Computed values

Crystal, Space group, Case, Functional, Result
PtAgCuAl9, P4mm, "Zn substituting for Al (site 9 of 9), 1 in 36", r²SCAN, substitution energy 0.03 eV
Sc2WO6, P321, -, r²SCAN, electron Frohlich coupling 3.17; electron polaron binding 276 meV; electron polaron mass 4.2 m_e; mean longitudinal polar phonon 83 meV
Zr4PtGa, P4/mcc, (102) surface, r²SCAN, surface energy 1.92 J/m²
NbZr2ScO, No. 123, -, r²SCAN, "electrons per atom (filled shells, O 2p) 4.9; band centre from the Fermi level (filled shells, O 2p) -6.95 eV"